Q: What does r2SCAN give for Ca2RhNbO6 in P2_1/c, monoclinic?
A: The mh* (⊥ ab plane) is 3.7 m_0, the mh* (∥ b) is 4.7 m_0 and the hole eff. mass (a direction) is 5.1 m_0.

Q: What does r²SCAN+rVV10 give for C28H22Cl2N4O8Re2 in P-1, triclinic?
A: The m*h (9° off [1−10]) is 38 m_0.

Q: What does r²SCAN+U give for Ba2CrWO6 in I4/mmm, tetragonal?
A: The ab-plane hole mass is 5.0 m_0 and the hole effective mass along [001] is 0.41 m_0.

Task: estimate the r²SCAN+rVV10 result for C12H14Cl2N2 in Pnnm, orthorhombic.
Answer: hole effective mass along [001] 6.9 m_0, hole eff. mass (a direction) 13 m_0 and mh* (∥ b) 30 m_0

Task: estimate the r2SCAN result for Mo2O3(PO4)2 in Pnma, orthorhombic.
Answer: mh* (∥ b) 7.6 m_0, hole effective mass along [001] 12 m_0 and hole eff. mass (a direction) 15 m_0

Q: What does r²SCAN+rVV10 give for C13H18BrNO2 in P2_1, monoclinic?
A: The hole eff. mass (a direction) is 4.5 m_0 and the mh* (∥ b) is 5.7 m_0.

Q: What does r2SCAN give for CeGdZn2As2O2 in P4mm, tetragonal?
A: The ab-plane hole mass is 10 m_0 and the hole effective mass along [001] is 26 m_0.

Q: What does r²SCAN+rVV10 give for Rb4ZrS4 in P4_2/nmc, tetragonal?
A: The ab-plane hole mass is 5.0 m_0 and the hole effective mass along [001] is 9.9 m_0.